Computed values

[r²SCAN+rVV10] C2H4O6P2Sn2 (space group P2_1/c): bulk over shear modulus = 1.16, longitudinal sound speed = 3.80 km/s, transverse sound speed = 2.41 km/s, mean sound speed = 2.65 km/s, Debye temperature = 343 K, minimum lattice thermal conductivity = 0.91 W/(m K)
[r²SCAN+rVV10] C3H3AgN2O3S (space group P2_1/c): bulk over shear modulus = 3.17, longitudinal sound speed = 4.00 km/s, transverse sound speed = 1.88 km/s, mean sound speed = 2.12 km/s, Debye temperature = 288 K, minimum lattice thermal conductivity = 0.90 W/(m K)
[r²SCAN+rVV10] RbNdSe2 (space group R-3m): bulk over shear modulus = 1.63, longitudinal sound speed = 3.75 km/s, transverse sound speed = 2.18 km/s, mean sound speed = 2.42 km/s, Debye temperature = 226 K, minimum lattice thermal conductivity = 0.45 W/(m K)
[r²SCAN+rVV10] CuS2F (space group C222_1) (remark: metallic, and in good metals electrons carry most of the heat): bulk over shear modulus = 2.06, longitudinal sound speed = 4.56 km/s, transverse sound speed = 2.47 km/s, mean sound speed = 2.76 km/s, Debye temperature = 328 K, minimum lattice thermal conductivity = 0.84 W/(m K)
[r2SCAN] FeRhPtCu (space group F-43m) (remark: metallic, and in good metals electrons carry most of the heat): bulk over shear modulus = 2.73, longitudinal sound speed = 5.02 km/s, transverse sound speed = 2.49 km/s, mean sound speed = 2.79 km/s, Debye temperature = 351 K, minimum lattice thermal conductivity = 0.99 W/(m K)
[r²SCAN+rVV10] La2YSe3 (space group P-3m1) (remark: metallic, and in good metals electrons carry most of the heat): bulk over shear modulus = 2.26, longitudinal sound speed = 4.47 km/s, transverse sound speed = 2.36 km/s, mean sound speed = 2.63 km/s, Debye temperature = 263 K, minimum lattice thermal conductivity = 0.57 W/(m K)
[r²SCAN+rVV10] C3H3CsN2O3S (space group P2_1/c): bulk over shear modulus = 2.25, longitudinal sound speed = 3.38 km/s, transverse sound speed = 1.78 km/s, mean sound speed = 1.99 km/s, Debye temperature = 253 K, minimum lattice thermal conductivity = 0.70 W/(m K)
[r2SCAN] LaNi3Ga2 (space group P6/mmm) (remark: metallic, and in good metals electrons carry most of the heat): bulk over shear modulus = 2.59, longitudinal sound speed = 4.83 km/s, transverse sound speed = 2.44 km/s, mean sound speed = 2.74 km/s, Debye temperature = 326 K, minimum lattice thermal conductivity = 0.87 W/(m K)
[r2SCAN] Li3BN2 (space group P42/mnm): bulk over shear modulus = 1.45, longitudinal sound speed = 8.98 km/s, transverse sound speed = 5.39 km/s, mean sound speed = 5.96 km/s, Debye temperature = 845 K, minimum lattice thermal conductivity = 2.5 W/(m K)
[r2SCAN] Sr2Rh3PdAs4 (space group P-4m2) (remark: metallic, and in good metals electrons carry most of the heat): bulk over shear modulus = 3.14, longitudinal sound speed = 4.55 km/s, transverse sound speed = 2.15 km/s, mean sound speed = 2.42 km/s, Debye temperature = 270 K, minimum lattice thermal conductivity = 0.69 W/(m K)
[r2SCAN] FeNiGe (space group P6_3/mmc) (remark: metallic, and in good metals electrons carry most of the heat): bulk over shear modulus = 3.26, longitudinal sound speed = 5.30 km/s, transverse sound speed = 2.47 km/s, mean sound speed = 2.78 km/s, Debye temperature = 361 K, minimum lattice thermal conductivity = 1.1 W/(m K)
[r2SCAN] Ca3Au (space group Cmcm) (remark: metallic, and in good metals electrons carry most of the heat): bulk over shear modulus = 2.50, longitudinal sound speed = 3.20 km/s, transverse sound speed = 1.63 km/s, mean sound speed = 1.83 km/s, Debye temperature = 170 K, minimum lattice thermal conductivity = 0.35 W/(m K)
[r2SCAN] La9In2Al (space group P4/mmm) (remark: metallic, and in good metals electrons carry most of the heat): bulk over shear modulus = 1.69, longitudinal sound speed = 3.17 km/s, transverse sound speed = 1.82 km/s, mean sound speed = 2.02 km/s, Debye temperature = 189 K, minimum lattice thermal conductivity = 0.37 W/(m K)
[r2SCAN] Y2ScCu6 (space group P6/mmm) (remark: metallic, and in good metals electrons carry most of the heat): bulk over shear modulus = 4.20, longitudinal sound speed = 4.30 km/s, transverse sound speed = 1.83 km/s, mean sound speed = 2.07 km/s, Debye temperature = 238 K, minimum lattice thermal conductivity = 0.66 W/(m K)
[r²SCAN+rVV10] ZrNBr (zirconium nitride bromide) (space group R-3m): bulk over shear modulus = 2.09, longitudinal sound speed = 4.02 km/s, transverse sound speed = 2.18 km/s, mean sound speed = 2.43 km/s, Debye temperature = 272 K, minimum lattice thermal conductivity = 0.66 W/(m K)
[r2SCAN] ordered Mg0.75Cd0.25O (space group Pmn2_1): bulk over shear modulus = 2.90, longitudinal sound speed = 6.59 km/s, transverse sound speed = 3.20 km/s, mean sound speed = 3.60 km/s, Debye temperature = 458 K, minimum lattice thermal conductivity = 1.3 W/(m K)
[r²SCAN+U] Mg2WMoO6 (space group P1): bulk over shear modulus = 2.17, longitudinal sound speed = 6.82 km/s, transverse sound speed = 3.64 km/s, mean sound speed = 4.07 km/s, Debye temperature = 545 K, minimum lattice thermal conductivity = 1.6 W/(m K)
[r2SCAN] Pd12GaBi3 (space group P4/mmm) (remark: metallic, and in good metals electrons carry most of the heat): bulk over shear modulus = 3.72, longitudinal sound speed = 4.03 km/s, transverse sound speed = 1.79 km/s, mean sound speed = 2.02 km/s, Debye temperature = 236 K, minimum lattice thermal conductivity = 0.65 W/(m K)
[r2SCAN] cubic mercury difluoride: bulk over shear modulus = 5.69, longitudinal sound speed = 3.74 km/s, transverse sound speed = 1.41 km/s, mean sound speed = 1.60 km/s, Debye temperature = 197 K, minimum lattice thermal conductivity = 0.62 W/(m K)
[r2SCAN] Y8C3NSe4 (space group R-3m) (remark: metallic, and in good metals electrons carry most of the heat): bulk over shear modulus = 1.44, longitudinal sound speed = 6.04 km/s, transverse sound speed = 3.63 km/s, mean sound speed = 4.01 km/s, Debye temperature = 441 K, minimum lattice thermal conductivity = 1.0 W/(m K)
[r2SCAN] C36 ScFe2 (space group P6_3/mmc): bulk over shear modulus = 1.86, longitudinal sound speed = 5.74 km/s, transverse sound speed = 3.21 km/s, mean sound speed = 3.57 km/s, Debye temperature = 436 K, minimum lattice thermal conductivity = 1.1 W/(m K)
[r2SCAN] Pt2AuB (space group R-3m) (remark: metallic, and in good metals electrons carry most of the heat): bulk over shear modulus = 3.55, longitudinal sound speed = 3.94 km/s, transverse sound speed = 1.78 km/s, mean sound speed = 2.01 km/s, Debye temperature = 246 K, minimum lattice thermal conductivity = 0.70 W/(m K)
[r2SCAN] Pd4SnSe8 (space group F-43m) (remark: metallic, and in good metals electrons carry most of the heat): bulk over shear modulus = 4.11, longitudinal sound speed = 3.14 km/s, transverse sound speed = 1.34 km/s, mean sound speed = 1.52 km/s, Debye temperature = 157 K, minimum lattice thermal conductivity = 0.39 W/(m K)
[r²SCAN+rVV10] antarcticite (CaCl2·6H2O): bulk over shear modulus = 2.19, longitudinal sound speed = 5.00 km/s, transverse sound speed = 2.67 km/s, mean sound speed = 2.98 km/s, Debye temperature = 417 K, minimum lattice thermal conductivity = 1.3 W/(m K)
[r2SCAN] Zr3PdPt2In2Al (space group Amm2) (remark: metallic, and in good metals electrons carry most of the heat): bulk over shear modulus = 2.18, longitudinal sound speed = 4.85 km/s, transverse sound speed = 2.59 km/s, mean sound speed = 2.89 km/s, Debye temperature = 323 K, minimum lattice thermal conductivity = 0.79 W/(m K)
[r²SCAN+U] CaInVF6 (space group P312): bulk over shear modulus = 3.55, longitudinal sound speed = 3.67 km/s, transverse sound speed = 1.66 km/s, mean sound speed = 1.87 km/s, Debye temperature = 214 K, minimum lattice thermal conductivity = 0.57 W/(m K)
[r2SCAN] Mn2Pd9Zn (space group P4/mmm) (remark: metallic, and in good metals electrons carry most of the heat): bulk over shear modulus = 3.31, longitudinal sound speed = 4.65 km/s, transverse sound speed = 2.16 km/s, mean sound speed = 2.43 km/s, Debye temperature = 295 K, minimum lattice thermal conductivity = 0.83 W/(m K)
[r²SCAN+rVV10] BaSrGeSe4 (space group P2_1/m): bulk over shear modulus = 2.28, longitudinal sound speed = 3.31 km/s, transverse sound speed = 1.74 km/s, mean sound speed = 1.95 km/s, Debye temperature = 188 K, minimum lattice thermal conductivity = 0.40 W/(m K)
[r2SCAN] Ti8Rh3Pd (space group P4/mmm) (remark: metallic, and in good metals electrons carry most of the heat): bulk over shear modulus = 2.07, longitudinal sound speed = 6.19 km/s, transverse sound speed = 3.36 km/s, mean sound speed = 3.75 km/s, Debye temperature = 448 K, minimum lattice thermal conductivity = 1.2 W/(m K)
[r²SCAN+rVV10] BaGeP2 (space group I-42d): bulk over shear modulus = 2.00, longitudinal sound speed = 4.50 km/s, transverse sound speed = 2.46 km/s, mean sound speed = 2.75 km/s, Debye temperature = 278 K, minimum lattice thermal conductivity = 0.60 W/(m K)
[r2SCAN] ordered CaIn0.8Ga0.2 (space group P4/mmm) (remark: metallic, and in good metals electrons carry most of the heat): bulk over shear modulus = 1.64, longitudinal sound speed = 3.98 km/s, transverse sound speed = 2.31 km/s, mean sound speed = 2.57 km/s, Debye temperature = 253 K, minimum lattice thermal conductivity = 0.53 W/(m K)
[r2SCAN] Zr3PdPt2Al3 (space group P-62m) (remark: metallic, and in good metals electrons carry most of the heat): bulk over shear modulus = 2.24, longitudinal sound speed = 5.37 km/s, transverse sound speed = 2.84 km/s, mean sound speed = 3.18 km/s, Debye temperature = 363 K, minimum lattice thermal conductivity = 0.90 W/(m K)